DFT results

Hf5N4 [R-3m, No. 166] / r2SCAN meta-GGA (remark: elastically unstable) / single-crystal elastic constant C11 392 GPa / single-crystal elastic constant C12 170 GPa / single-crystal elastic constant C13 152 GPa / single-crystal elastic constant C33 401 GPa / single-crystal elastic constant C44 -10.9 GPa / single-crystal elastic constant C14 -53.2 GPa
Ca3GeS [Cmcm] / r²SCAN+rVV10 / compression modulus 45 GPa
YBi2InO6 [P21/c, No. 14] / r2SCAN meta-GGA (remark: without LO-TO splitting) / highest phonon wavenumber at q = 0 (without LO–TO splitting) 559 cm^-1
C8H32N4O16P4 [I-4, No. 82], external pressure of 2 GPa / PBEsol+D3 (remark: doubtful) / orientationally averaged effective hole mass (harmonic average) 6.707 mₑ